Calculated properties

| formula | space group | functional | G0W0 electron lifetime at 2 eV [fs] | single-shot GW inelastic MFP of excited electrons at 2 eV [nm] | single-shot GW inelastic MFP of excited electrons at 5 eV [nm] | G0W0 quasiparticle lifetime of holes 2 eV below the Fermi level [fs] | hole IMFP at 2 eV (G0W0) [nm] |
|---|---|---|---|---|---|---|---|
| RbIrSi | P4/nmm | G₀W₀@r²SCAN | 6.5 | 2.9 | 0.6 | 8.9 | 2.86 |